Simulation summary

Compound & Symmetry & Case & Theory & Remark & Result \\
\hline
cubic intermetallic Fe$_{3}$Al & Fm$\bar{3}$m, no. 225 & uniaxial strain ∥ [111]: -2.4% & r²SCAN & doubtful & orbital contribution to the magnetic moment of the most magnetic element 0.057 Bohr magnetons; E(ε) − E(0) 3.768 meV per atom; σ (uniaxial, tension positive) -5.208 GPa \\
tetragonal intermetallic MnCoFe$_{2}$ & P4/mmm, no. 123 & uniaxial strain ∥ [001]: +1.5% & GGA-PBEsol & - & orbital contribution to the magnetic moment of the most magnetic element 0.049 Bohr magnetons; E(ε) − E(0) 1.098 meV per atom; σ (uniaxial, tension positive) 2.130 GPa \\
hexagonal intermetallic VZnGa & P6$_{3}$/mmc, no. 194 & - & r²SCAN & doubtful & orbital contribution to the magnetic moment of the most magnetic element -0.023 Bohr magnetons \\